DFT results

According to DFT (r2SCAN), RaMoO4 (I41/amd) has a cell volume V of 488.6 Å³ and a number of formula units Z of 4.